Calculated properties

Calculations on CeRe4B4 (P4_2/nmc) with r2SCAN yield a magnetic moment per formula unit of 0.00 μB.

With PBE+U, we obtain for Ca2NiReO6 (I4/m) (remark: another spin order may be lower) a total magnetization of 2.97 μB per formula unit.

Calculations on TaFeB3 (Cmcm) with r2SCAN yield a net magnetic moment of 0.00 μB/formula unit.

With PBEsol, we obtain for HfFeH (Pmma) (remark: another spin order may be lower) a net magnetic moment of 0.93 μB per formula unit.